DFT results

Calculations on tetragonal MgNi2Cu (I4/mmm) with DFT-r2SCAN yield a free-carrier plasma energy without interband screening of 5.49 eV, a minimum unscreened ħω_p over polarizations of 5.32 eV, a lowest-energy plasmon of 9.84 eV, a LSPR quality factor −ε′/ε″ (λ = 633 nm) of 0.40, a solar energy absorption of an opaque layer of 37 % and a T_lum (film thickness 10 nm) of 29 %.
Calculations on orthorhombic CaCuAl (Pnma) with DFT-r2SCAN yield a free-carrier plasma energy without interband screening of 3.63 eV, a minimum unscreened ħω_p over polarizations of 3.33 eV, a lowest-energy plasmon of 12.62 eV, a LSPR quality factor −ε′/ε″ (λ = 633 nm) of 0.40, a solar energy absorption of an opaque layer of 36 % and a T_lum (film thickness 10 nm) of 22 %.
Calculations on monoclinic TaS3 (P2_1/m) with r2SCAN+rVV10 yield a free-carrier plasma energy without interband screening of 2.08 eV, a minimum unscreened ħω_p over polarizations of 0.23 eV, a lowest-energy plasmon of 0.98 eV, an onset of interband transitions of 0.98 eV, an extent of the optically clear region above the plasmon energy of 0.01 eV and a solar energy absorption of an opaque layer of 67 %.
With DFT-r2SCAN, we obtain for rhombohedral Al8C3N4 (R-3m) a free-carrier plasma energy without interband screening of 1.79 eV, a minimum unscreened ħω_p over polarizations of 0.05 eV, a lowest-energy plasmon of 1.10 eV, an extent of the optically clear region above the plasmon energy of 3.46 eV, a solar energy absorption of an opaque layer of 80 % and a T_lum (film thickness 10 nm) of 91 %.
Calculations on monoclinic Ca2Rh2Ge (C2/c) with DFT-r2SCAN yield a free-carrier plasma energy without interband screening of 2.55 eV, a minimum unscreened ħω_p over polarizations of 1.95 eV, a lowest-energy plasmon of 11.25 eV, a solar energy absorption of an opaque layer of 47 %, a T_lum (film thickness 10 nm) of 27 % and a hyperbolic spectral bandwidth Δ(ħω) of 0.00 eV.
With DFT-r2SCAN, we obtain for tetragonal Sc2Rh5ZnB2 (P4/mbm) a free-carrier plasma energy without interband screening of 3.14 eV, a minimum unscreened ħω_p over polarizations of 2.75 eV, a lowest-energy plasmon of 8.86 eV, a solar energy absorption of an opaque layer of 47 %, a T_lum (film thickness 10 nm) of 24 % and a hyperbolic spectral bandwidth Δ(ħω) of 0.00 eV.
Calculations on cubic MnNiCuIn (F-43m) with DFT-r2SCAN yield a free-carrier plasma energy without interband screening of 6.85 eV, a lowest-energy plasmon of 13.35 eV, a LSPR quality factor −ε′/ε″ (λ = 633 nm) of 0.47, a solar energy absorption of an opaque layer of 36 %, a T_lum (film thickness 10 nm) of 40 % and a ⟨ε2^inter⟩ (800–2500 nm) of 14.
Calculations on nickelphosphide (Ni3P) with DFT-r2SCAN yield a free-carrier plasma energy without interband screening of 2.69 eV, a minimum unscreened ħω_p over polarizations of 2.17 eV, a lowest-energy plasmon of 21.23 eV, a LSPR quality factor −ε′/ε″ (λ = 633 nm) of 0.07, a solar energy absorption of an opaque layer of 43 % and a T_lum (film thickness 10 nm) of 26 %.
With DFT-r2SCAN, we obtain for Ca8ZnGa2 (C2/m) a free-carrier plasma energy without interband screening of 1.84 eV, a minimum unscreened ħω_p over polarizations of 1.29 eV, a lowest-energy plasmon of 10.41 eV, a LSPR quality factor −ε′/ε″ (λ = 633 nm) of 0.47, a solar energy absorption of an opaque layer of 41 % and a T_lum (film thickness 10 nm) of 35 %.
Calculations on tetragonal CaNiCuP2 (I-4m2) with DFT-r2SCAN yield a free-carrier plasma energy without interband screening of 4.30 eV, a lowest-energy plasmon of 17.65 eV, a LSPR quality factor −ε′/ε″ (λ = 633 nm) of 0.10, a solar energy absorption of an opaque layer of 53 %, a T_lum (film thickness 10 nm) of 43 % and a hyperbolic spectral bandwidth Δ(ħω) of 0.07 eV.
Calculations on rhombohedral KPtF6 (R-3) with DFT-r2SCAN yield a free-carrier plasma energy without interband screening of 0.75 eV, a minimum unscreened ħω_p over polarizations of 0.61 eV, a lowest-energy plasmon of 0.72 eV, an extent of the optically clear region above the plasmon energy of 1.25 eV, a solar energy absorption of an opaque layer of 89 % and a T_lum (film thickness 10 nm) of 82 %.
With DFT-r2SCAN, we obtain for cubic ZrTaNb2 (Fm-3m) a free-carrier plasma energy without interband screening of 7.65 eV, a lowest-energy plasmon of 10.25 eV, a LSPR quality factor −ε′/ε″ (λ = 633 nm) of 0.88, a solar energy absorption of an opaque layer of 30 %, a T_lum (film thickness 10 nm) of 40 % and a ⟨ε2^inter⟩ (800–2500 nm) of 25.
With DFT-r2SCAN, we obtain for CaZr4Pd5 (P4/mmm) a free-carrier plasma energy without interband screening of 4.07 eV, a minimum unscreened ħω_p over polarizations of 2.03 eV, a lowest-energy plasmon of 11.20 eV, a LSPR quality factor −ε′/ε″ (λ = 633 nm) of 0.64, a solar energy absorption of an opaque layer of 38 % and a T_lum (film thickness 10 nm) of 47 %.
With DFT-r2SCAN, we obtain for tetragonal Sr2MgPd3Ga4 (P-4m2) a free-carrier plasma energy without interband screening of 5.00 eV, a minimum unscreened ħω_p over polarizations of 4.01 eV, a lowest-energy plasmon of 12.26 eV, a LSPR quality factor −ε′/ε″ (λ = 633 nm) of 1.3, a solar energy absorption of an opaque layer of 28 % and a T_lum (film thickness 10 nm) of 40 %.
Calculations on YScAg2 (P4/mmm) with DFT-r2SCAN yield a free-carrier plasma energy without interband screening of 4.66 eV, a minimum unscreened ħω_p over polarizations of 3.99 eV, a lowest-energy plasmon of 11.23 eV, a LSPR quality factor −ε′/ε″ (λ = 633 nm) of 0.51, a solar energy absorption of an opaque layer of 40 % and a T_lum (film thickness 10 nm) of 51 %.
With DFT-r2SCAN, we obtain for tetragonal La2Pd4AgP3 (P-4m2) a free-carrier plasma energy without interband screening of 3.44 eV, a minimum unscreened ħω_p over polarizations of 2.42 eV, a lowest-energy plasmon of 13.46 eV, a solar energy absorption of an opaque layer of 51 %, a T_lum (film thickness 10 nm) of 35 % and a hyperbolic spectral bandwidth Δ(ħω) of 0.00 eV.
Calculations on Sr2CaCu9 (R-3m) with DFT-r2SCAN yield a free-carrier plasma energy without interband screening of 4.10 eV, a minimum unscreened ħω_p over polarizations of 3.86 eV, a lowest-energy plasmon of 8.32 eV, a LSPR quality factor −ε′/ε″ (λ = 633 nm) of 1.0, a solar energy absorption of an opaque layer of 30 % and a T_lum (film thickness 10 nm) of 39 %.
With DFT-r2SCAN, we obtain for Y2MgIn2 (P4/mbm) a free-carrier plasma energy without interband screening of 3.60 eV, a lowest-energy plasmon of 12.16 eV, a LSPR quality factor −ε′/ε″ (λ = 633 nm) of 0.24, a solar energy absorption of an opaque layer of 44 %, a T_lum (film thickness 10 nm) of 36 % and a hyperbolic spectral bandwidth Δ(ħω) of 0.00 eV.
Calculations on trigonal CuNb2Te4 (P3m1) with r2SCAN+rVV10 yield a free-carrier plasma energy without interband screening of 2.15 eV, a minimum unscreened ħω_p over polarizations of 0.86 eV, a lowest-energy plasmon of 0.64 eV, an extent of the optically clear region above the plasmon energy of 0.57 eV, a solar energy absorption of an opaque layer of 61 % and a T_lum (film thickness 10 nm) of 29 %.
With DFT-r2SCAN, we obtain for cubic TiPtCuIn (F-43m) a free-carrier plasma energy without interband screening of 2.42 eV, a lowest-energy plasmon of 13.55 eV, an onset of interband transitions of 0.80 eV, a solar energy absorption of an opaque layer of 48 %, a T_lum (film thickness 10 nm) of 30 % and a ⟨ε2^inter⟩ (800–2500 nm) of 26.
Calculations on SrPd2In5 (Immm) with DFT-r2SCAN yield a free-carrier plasma energy without interband screening of 4.81 eV, a minimum unscreened ħω_p over polarizations of 4.24 eV, a lowest-energy plasmon of 11.45 eV, a LSPR quality factor −ε′/ε″ (λ = 633 nm) of 0.67, a solar energy absorption of an opaque layer of 32 % and a T_lum (film thickness 10 nm) of 24 %.
With r2SCAN+rVV10, we obtain for monoclinic P2Te (C2/m) a free-carrier plasma energy without interband screening of 4.08 eV, a minimum unscreened ħω_p over polarizations of 1.94 eV, a lowest-energy plasmon of 18.21 eV, a solar energy absorption of an opaque layer of 55 %, a T_lum (film thickness 10 nm) of 42 % and a hyperbolic spectral bandwidth Δ(ħω) of 1.15 eV.
Calculations on tetragonal Sr2Ir4AlSi3 (P-4m2) with DFT-r2SCAN yield a free-carrier plasma energy without interband screening of 4.05 eV, a minimum unscreened ħω_p over polarizations of 3.14 eV, a lowest-energy plasmon of 16.99 eV, a LSPR quality factor −ε′/ε″ (λ = 633 nm) of 0.10, a solar energy absorption of an opaque layer of 43 % and a T_lum (film thickness 10 nm) of 32 %.
With DFT-r2SCAN, we obtain for monoclinic Pd3SnSb (Cm) a free-carrier plasma energy without interband screening of 4.85 eV, a minimum unscreened ħω_p over polarizations of 3.96 eV, a lowest-energy plasmon of 13.73 eV, a LSPR quality factor −ε′/ε″ (λ = 633 nm) of 0.31, a solar energy absorption of an opaque layer of 40 % and a T_lum (film thickness 10 nm) of 29 %.
Calculations on orthorhombic Y3Au4Ga4 (Immm) with DFT-r2SCAN yield a free-carrier plasma energy without interband screening of 4.64 eV, a minimum unscreened ħω_p over polarizations of 2.49 eV, a lowest-energy plasmon of 12.57 eV, a LSPR quality factor −ε′/ε″ (λ = 633 nm) of 0.41, a solar energy absorption of an opaque layer of 39 % and a T_lum (film thickness 10 nm) of 37 %.
With DFT-r2SCAN, we obtain for monoclinic Mg2Pt2Ga (C2/c) a free-carrier plasma energy without interband screening of 4.03 eV, a minimum unscreened ħω_p over polarizations of 3.09 eV, a lowest-energy plasmon of 14.97 eV, a LSPR quality factor −ε′/ε″ (λ = 633 nm) of 0.25, a solar energy absorption of an opaque layer of 39 % and a T_lum (film thickness 10 nm) of 31 %.
Calculations on Sc2WMoC3 (Cm) with DFT-r2SCAN yield a free-carrier plasma energy without interband screening of 3.44 eV, a minimum unscreened ħω_p over polarizations of 2.43 eV, a lowest-energy plasmon of 20.91 eV, a solar energy absorption of an opaque layer of 48 %, a T_lum (film thickness 10 nm) of 32 % and a hyperbolic spectral bandwidth Δ(ħω) of 0.00 eV.
Calculations on orthorhombic BaPd5Si3 (Cmcm) with DFT-r2SCAN yield a free-carrier plasma energy without interband screening of 3.24 eV, a minimum unscreened ħω_p over polarizations of 2.92 eV, a lowest-energy plasmon of 15.09 eV, a LSPR quality factor −ε′/ε″ (λ = 633 nm) of 0.23, a solar energy absorption of an opaque layer of 42 % and a T_lum (film thickness 10 nm) of 30 %.
Calculations on Ra2PdO4 (I4/mmm) with DFT-r2SCAN yield a free-carrier plasma energy without interband screening of 3.57 eV, a minimum unscreened ħω_p over polarizations of 0.57 eV, a lowest-energy plasmon of 2.40 eV, an extent of the optically clear region above the plasmon energy of 0.00 eV, a solar energy absorption of an opaque layer of 60 % and a T_lum (film thickness 10 nm) of 77 %.
With DFT-r2SCAN, we obtain for full-Heusler Mn2VSi a free-carrier plasma energy without interband screening of 3.18 eV, a lowest-energy plasmon of 9.78 eV, a solar energy absorption of an opaque layer of 45 %, a T_lum (film thickness 10 nm) of 11 % and a ⟨ε2^inter⟩ (800–2500 nm) of 14.
Calculations on Ba2Ga5Ge3 (Ibam) with DFT-r2SCAN yield a free-carrier plasma energy without interband screening of 4.51 eV, a minimum unscreened ħω_p over polarizations of 1.85 eV, a lowest-energy plasmon of 12.21 eV, a solar energy absorption of an opaque layer of 39 %, a T_lum (film thickness 10 nm) of 18 % and a hyperbolic spectral bandwidth Δ(ħω) of 0.45 eV.
Calculations on NbSe3 (P21/m) with r2SCAN+rVV10 yield a free-carrier plasma energy without interband screening of 4.69 eV, a minimum unscreened ħω_p over polarizations of 1.57 eV, a lowest-energy plasmon of 20.98 eV, a solar energy absorption of an opaque layer of 56 % and a hyperbolic spectral bandwidth Δ(ħω) of 0.76 eV.